First-principles data

r²SCAN+U+rVV10 gives RbMnBr4 (No. 15) a magnetisation of 0.26 T.